Hg7Cu in Fmmm
functional: PET-OMAD-S (machine-learned potential)
volume of the conventional unit cell (32 atoms): 682.2 Å³

Pd3Ni3Cd2N2 in P4mm
functional: PBE
volume of the conventional unit cell: 132.2 Å³
number of formula units Z: 1

RbFe2N2 in I4/mmm
functional: r2SCAN
volume of the conventional unit cell: 144.6 Å³
number of atoms in the cell: 10
volume per atom: 14.46 Å³

SrAu3Ga3 in Pmmn
functional: r2SCAN
volume of the conventional unit cell (14 atoms): 281.0 Å³

LaIrPoO6 in P312
functional: Hartree-Fock
volume of the conventional unit cell (Z = 1): 131.5 Å³

TaSi5C4Ge2 in P3m1
functional: r2SCAN
volume of the conventional unit cell (12 atoms): 163.9 Å³

Cu12ZnAl3 in P4/mmm
functional: r2SCAN
volume of the conventional unit cell (Z = 1): 192.5 Å³

OsBiSe in P2_1/c
functional: HSE06
volume of the conventional unit cell (Z = 4): 251.4 Å³

Cu4Hg2SnGeSe8 in Amm2
functional: PBEsol
volume of the conventional unit cell: 753.3 Å³
number of atoms in the cell: 32

C15H15MnN5O4 in P-1
functional: r2SCAN+rVV10
volume of the conventional unit cell (80 atoms): 752.0 Å³

Ti4CrMoNi2 in P4/mmm
functional: r2SCAN
remark: doubtful: the cells may be in different spin or electronic states, so their differences needn't come from the stated change
volume of the conventional unit cell (Z = 1): 112.5 Å³
volume per atom: 14.06 Å³

CdMnSi2O6 in C2/c
functional: PBE+U
volume of the conventional unit cell (Z = 4): 518.4 Å³

InS in I4/mcm
functional: SevenNet-0 (machine-learned potential)
volume of the conventional unit cell: 417.8 Å³
number of atoms in the cell: 16

Li2BiSbF12 in P-1
functional: PBEsol
volume of the conventional unit cell: 211.4 Å³
number of atoms in the cell: 16

Cs2AuBr in R3m
functional: PBEsol
volume of the conventional unit cell (hexagonal axes): 544.7 Å³
number of formula units Z: 3

Tl-2212 (Tl2Ba2CaCu2O8)
functional: LDA
volume of the conventional unit cell (Z = 2): 417.0 Å³

rhombohedral graphite (C) in R-3m
functional: rev-vdW-DF2
volume of the conventional unit cell (hexagonal axes, 6 atoms): 51.79 Å³

SiO2 in P6_322
functional: WC
volume of the conventional unit cell: 181.6 Å³
number of formula units Z: 4
volume per atom: 15.14 Å³

CsKNa2SeTe in P4mm
functional: PET-OMat-S (machine-learned potential)
volume of the conventional unit cell: 214.4 Å³
number of formula units Z: 1

Li2Ir in P6/mmm
functional: r2SCAN
volume of the conventional unit cell: 39.54 Å³
number of formula units Z: 1

CuBi2S3F in P2_1/m
functional: PBEsol+D3
volume of the conventional unit cell (14 atoms): 266.6 Å³

ScMg2 in P-3m1
functional: r2SCAN
volume of the conventional unit cell (6 atoms): 141.8 Å³

Li3Mg2BiTe2 in I-4m2
functional: r2SCAN
volume of the conventional unit cell (16 atoms): 440.5 Å³

YBi3O4S2 in Cm
functional: rev-vdW-DF2
volume of the conventional unit cell (Z = 2): 349.6 Å³

Cu2Ga2TeS3 in C2
functional: HSE12s
volume of the conventional unit cell: 336.2 Å³
number of formula units Z: 2

Dy4GaSbS9 in Aea2
functional: r2SCAN+rVV10
volume of the conventional unit cell: 2587 Å³
number of formula units Z: 8

KCaI2Br in Cmcm
functional: PET-OMat-S+D3(BJ) (machine-learned potential)
volume of the conventional unit cell: 729.8 Å³
number of atoms in the cell: 20
volume per atom: 36.49 Å³

In2Al2P3As in R3m
functional: PBEsol+SOC
volume of the conventional unit cell (hexagonal axes, 24 atoms): 561.6 Å³

orthorhombic perovskite BaTiO3
functional: rigid-ion Morse (force field)
remark: doubtful
volume of the conventional unit cell (Z = 2): 128.3 Å³

Sc4CNS2 in P2/m
functional: PBEsol
volume of the conventional unit cell (Z = 1): 114.4 Å³

AgGaSe2 in P-4m2
functional: LC-ωPBE
volume of the conventional unit cell (Z = 1): 95.58 Å³
volume per atom: 23.89 Å³

InAlBN3 in P3m1
functional: PBE
volume of the conventional unit cell: 129.4 Å³
number of formula units Z: 2